Computed values

NaPt5Ge2 [Immm]
functional: r2SCAN
width of the hyperbolic region: 0.00 eV
average interband dielectric loss factor ε″ over the 800–2500 nm band: 29

Cd2HgTe3, (010) film, ~14 Å thick ({110} of the parent cubic lattice), outermost Te replaced by S
functional: LDA
EA: 5.02 eV

SSeZn2 [P3m1, no. 156]
functional: r2SCAN
shear modulus: 32.0 GPa
E: 83.5 GPa
Poisson ratio (ν): 0.30
theoretical density: 4.75 g/cm3
modulus of hydrostatic compression: 70.7 GPa
universal anisotropy index (5G_V/G_R + K_V/K_R − 6): 0.23

MoNb2O6 [C2/m, no. 12]
functional: r²SCAN+U
bulk/shear modulus ratio: 2.21
P-wave velocity V_P: 7.35 km/s
transverse sound velocity: 3.91 km/s
average elastic wave velocity v_m: 4.36 km/s
Debye temperature θ_D: 586 K
κ_ph,min: 1.7 W/m·K

Rh(111)–HfSe2 monolayer interface
functional: r²SCAN+rVV10
ideal work of separation (unrelaxed): 1.35 J m-2
interlayer distance: 2.27 Å
WF of the contact: 5.17 eV
sheet-induced vacuum level shift: -0.236 eV

orthorhombic zinc(II) chloride
functional: r²SCAN+rVV10
shear modulus: 9.2 GPa
E: 23.1 GPa
Poisson ratio (ν): 0.26
theoretical density: 3.12 g/cm3
modulus of hydrostatic compression: 15.6 GPa
universal anisotropy index (5G_V/G_R + K_V/K_R − 6): 0.63
observed: density 2.98 g/cm³ (δ, calculated from lattice parameters); ZnCl2 (distorted CdI2 type): bulk modulus 45 GPa (high-pressure phase)

FeH8Mg2Na2 [Pbam, no. 55]
functional: r2SCAN
√⟨u_a²⟩ of Na at 298 K: 0.120 Å
u_rms(Na) along b at 298 K: 0.118 Å
298 K rms displacement ⟨u_c²⟩^(1/2) of sodium atoms: 0.154 Å
√⟨u_a²⟩ of Mg at 298 K: 0.106 Å
u_rms(Mg) along b at 298 K: 0.088 Å
298 K rms displacement ⟨u_c²⟩^(1/2) of magnesium atoms: 0.089 Å

AsCuO4Pb [P-1, no. 2]
functional: r²SCAN+U
E_f: -1.33 eV per atom